First-principles data

We ran r2SCAN meta-GGA on VSbO4 (I41/a) and found that its density ρ is 5.46 g/cc and its cohesive energy (E_coh) is 5.07 eV per atom. Experimentally, VSbO4 (P42/mnm) has a density of 5980 kg/m³. When NdNiRuSb₂ (P4/nmm, tetragonal) is calculated with r2SCAN meta-GGA, the density ρ is 8.95 g/cc, the energy relative to competing phases is 28 meV/atom and the density of states at the Fermi level is 0.50 per eV per atom. We ran r2SCAN meta-GGA on W₂Si (I4/mcm, tetragonal) and found that its density ρ is 15.20 g/cc, its energy relative to competing phases is 19 meV/atom, its cohesive energy (E_coh) is 7.00 eV per atom and its density of states at the Fermi level is 0.54 per eV per atom. When LiScMgPt (P4/nmm, tetragonal) is calculated with r2SCAN meta-GGA, the density ρ is 6.50 g/cc, the cohesive energy (E_coh) is 3.98 eV per atom and the density of states at the Fermi level is 0.80 per eV per atom. When NaSr₃Mg₄Rh₂ (Pm, monoclinic) is calculated with r2SCAN meta-GGA, the density ρ is 3.31 g/cc, the energy relative to competing phases is 28 meV/atom, the cohesive energy (E_coh) is 2.65 eV per atom and the density of states at the Fermi level is 0.57 per eV per atom. We ran r2SCAN meta-GGA on LiMoO3 (R3c) and found that its density ρ is 4.90 g/cc, its energy relative to competing phases is 68 meV/atom, its cohesive energy (E_coh) is 5.34 eV per atom and its density of states at the Fermi level is 0.29 per eV per atom. When EuTaCrB₆ (Imm2, orthorhombic) is calculated with r2SCAN meta-GGA, the density ρ is 8.06 g/cc, the energy relative to competing phases is 71 meV/atom, the cohesive energy (E_coh) is 6.15 eV per atom and the density of states at the Fermi level is 0.30 per eV per atom. When LiGdPb6 (Fm-3m) is calculated with r2SCAN meta-GGA, the density ρ is 10.25 g/cc, the energy relative to competing phases is 14 meV/atom and the cohesive energy (E_coh) is 3.07 eV per atom. When TiReB (P6̄2m, hexagonal) is calculated with r2SCAN meta-GGA, the density ρ is 11.31 g/cc, the energy relative to competing phases is 177 meV/atom, the cohesive energy (E_coh) is 6.73 eV per atom and the density of states at the Fermi level is 0.70 per eV per atom. When Cs₂ScInBr₆ (Fm3̄m, cubic) is calculated with r2SCAN meta-GGA, the density ρ is 3.91 g/cc, the energy relative to competing phases is 26 meV/atom and the cohesive energy (E_coh) is 3.37 eV per atom. When PbO₂ (Pnma, orthorhombic) is calculated with r2SCAN+rVV10, the density ρ is 9.45 g/cc, the energy relative to competing phases is 71 meV/atom and the cohesive energy (E_coh) is 3.89 eV per atom. Experimentally, PbO2 (P42/mnm) has a cohesive energy of 970.7 kJ/mol (298.15 K, atomisation enthalpy at 298 K). Experimentally, PbO2 (plattnerite (tetragonal), P42/mnm) has a density of 9.4 g/cm³. We ran DFT (PBE) on NiSnS (P2₁3, cubic) and found that its density ρ is 6.69 g/cc, its energy relative to competing phases is 9 meV/atom, its cohesive energy (E_coh) is 4.05 eV per atom and its density of states at the Fermi level is 0.22 per eV per atom. When TlBrO₃ (R3m, rhombohedral) is calculated with r2SCAN meta-GGA, the density ρ is 6.21 g/cc, the energy relative to competing phases is 216 meV/atom and the cohesive energy (E_coh) is 2.61 eV per atom. When CrTeO₃F₃ (R3, rhombohedral) is calculated with r2SCAN+U, the density ρ is 4.91 g/cc. When α-GaGeTe is calculated with rev-vdW-DF2, the density ρ is 5.28 g/cc, the energy relative to competing phases is 2 meV/atom and the density of states at the Fermi level is 0.01 per eV per atom. Measurements on GaGeTe (R-3m) find a density of 5.46 g/cm³ (rhombohedral, calculated from lattice parameters, X-ray). We ran r2SCAN+rVV10 on KAlSe₂ (I4/mcm, tetragonal) and found that its density ρ is 3.65 g/cc, its energy relative to competing phases is 19 meV/atom and its cohesive energy (E_coh) is 3.84 eV per atom. We ran DFT (PBE) on Co₂AlB₂ (Cmmm, orthorhombic) and found that its density ρ is 6.12 g/cc, its energy relative to competing phases is 57 meV/atom, its cohesive energy (E_coh) is 5.53 eV per atom and its density of states at the Fermi level is 0.59 per eV per atom. When TiNi₅ (P6/mmm, hexagonal) is calculated with DFT (PBE), the density ρ is 7.67 g/cc, the cohesive energy (E_coh) is 4.97 eV per atom and the density of states at the Fermi level is 1.27 per eV per atom. When Ti₂SnB (P6₃/mmc, hexagonal) is calculated with r2SCAN meta-GGA, the density ρ is 5.85 g/cc, the energy relative to competing phases is 125 meV/atom, the cohesive energy (E_coh) is 5.26 eV per atom and the density of states at the Fermi level is 0.34 per eV per atom. When Y₂Fe₃Ni (R3̄m, rhombohedral) is calculated with r2SCAN meta-GGA, the density ρ is 6.80 g/cc, the cohesive energy (E_coh) is 4.54 eV per atom and the density of states at the Fermi level is 0.711 per eV per atom. We ran r2SCAN+rVV10 on BaCuSeF (P4/nmm, tetragonal) and found that its density ρ is 6.19 g/cc, its energy relative to competing phases is -31 meV/atom and its cohesive energy (E_coh) is 4.76 eV per atom. When La₂CdAl₃ (R3̄m, rhombohedral) is calculated with r2SCAN meta-GGA, the density ρ is 5.62 g/cc, the energy relative to competing phases is 24 meV/atom, the cohesive energy (E_coh) is 3.77 eV per atom and the density of states at the Fermi level is 0.52 per eV per atom. When LiIrSb (F-43m) is calculated with DFT (PBEsol), the density ρ is 9.68 g/cc and the density of states at the Fermi level is 0.54 per eV per atom. We ran r2SCAN+rVV10 on CdAs₂O₆ (C2/m, monoclinic) and found that its density ρ is 4.99 g/cc and its cohesive energy (E_coh) is 4.00 eV per atom. We ran DFT (PBE) on TiCo₃B₂ (P6/mmm, hexagonal) and found that its density ρ is 6.95 g/cc, its energy relative to competing phases is 75 meV/atom, its cohesive energy (E_coh) is 5.94 eV per atom and its density of states at the Fermi level is 0.53 per eV per atom. We ran r2SCAN meta-GGA on Ba₂MgWSe₆ (Fm3̄m, cubic) and found that its density ρ is 5.940 g/cc, its mean NN distance is 2.736 Å, its unit-cell edge length a is 10.23 Å and its mean distance d_avg of the 2 nearest atoms from the Se site is 2.557 Å. We ran r2SCAN+rVV10 on SrO (P6₃/mmc, hexagonal) and found that its density ρ is 5.09 g/cc, its energy relative to competing phases is 32 meV/atom and its cohesive energy (E_coh) is 5.41 eV per atom. Measurements on SrO (cubic, Fm-3m) find a density of 4.99 g/cm³ (single crystal, 300 K) and a cohesive energy of 5.2008 eV per atom (0 K). When RaBiO₃ (Fm3̄m, cubic) is calculated with r2SCAN meta-GGA, the density ρ is 9.37 g/cc, the cohesive energy (E_coh) is 4.39 eV per atom and the density of states at the Fermi level is 0.034 per eV per atom. When Sn₄SeBr₆ (Cm, monoclinic) is calculated with r2SCAN+rVV10, the density ρ is 5.15 g/cc, the energy relative to competing phases is 34 meV/atom and the cohesive energy (E_coh) is 3.05 eV per atom. When NaY₂C (P6₃/mmc, hexagonal) is calculated with r2SCAN meta-GGA, the density ρ is 3.32 g/cc, the energy relative to competing phases is 73 meV/atom, the cohesive energy (E_coh) is 4.47 eV per atom and the density of states at the Fermi level is 0.52 per eV per atom. We ran DFT (PBE) on Pu₃B₂ (Amm2, orthorhombic) and found that its density ρ is 15.35 g/cc, its energy relative to competing phases is 61 meV/atom, its cohesive energy (E_coh) is 4.71 eV per atom and its density of states at the Fermi level is 2.13 per eV per atom. When SnBrF (Pnma, orthorhombic) is calculated with r2SCAN+rVV10, the density ρ is 4.47 g/cc, the energy relative to competing phases is 31 meV/atom and the cohesive energy (E_coh) is 3.57 eV per atom.